At the r2SCAN+rVV10 level, amorphous Ge44Zr31Nb18Si7 oxide (remark: a learned potential made the glass) shows a vibrational entropy at 300 K of 2.24 k_B per atom and a zero-point energy of 76.2 meV/atom. At the PBEsol level, ordered Sn$_{0.25}$Si$_{0.75}$O$_2$ (#10) shows a lowest optical phonon at the zone centre (negative if imaginary) of 172.8 cm⁻¹, a mean linear thermal expansion coefficient at 300 K of 4.265 10⁻⁶/K, a mean Grüneisen parameter at 300 K of 1.138, a heat capacity at constant pressure at 300 K of 47.22 J/(mol K) and an entropy at 298.15 K of 34.53 J/(mol K).